Simulation summary

Dilute boron-site carbon in AlB2-type TaB₂ in P6/mmm was studied in r²SCAN, where its heat of solution at saturation equals 2.70 eV, its change of volume equals -0.8 Å³ per solute atom and its strongest binding with a neighbouring vacancy equals 0.86 eV.
Within r²SCAN, P as a dilute alloying solute in ordered TiGe₀.₂₅Si₀.₇₅ in P2₁/m (remark: it replaces Ge) is found to have a heat of solution at saturation of 0.44 eV and a change of volume of -4.7 Å³ per solute atom.
Within r²SCAN, As as a dilute alloying solute in orthorhombic Co₂Si (remark: it replaces Si) is found to have a heat of solution at saturation of 0.55 eV and a change of volume of 2.9 Å³ per solute atom.
Mo as a dilute alloying solute in Ni3Ti-type TiPd₃ was studied in r²SCAN (remark: it replaces Ti), where its heat of solution at saturation equals 0.76 eV, its change of volume equals 1.3 Å³ per solute atom and its solute moment equals 1.2 μB.